Calculations on tetragonal Ag3CuAl3 in No. 107 with r2SCAN meta-GGA yield a mean atomic volume of 15.5 A^3/atom. Calculations on orthorhombic CsAuZnSe2 in No. 67 with M06 yield a computed VBM–CBM gap of 3.36 eV. With r2SCAN meta-GGA, we obtain for face-centered cubic Pd (300 K) a 3rd-order/2nd-order force ratio in percent for thermal displacements with classical statistics of 18, a four-phonon share of heat-carrying phonon scattering in per cent of 12 and a percentage contribution of tunneling to thermal conductivity of 0.00. With HSE06+D3(BJ), we obtain for triclinic Zr3SnSe6Te2 in No. 1 a N(E) within ~0.4 eV of E_F of 0.107 states/eV per atom.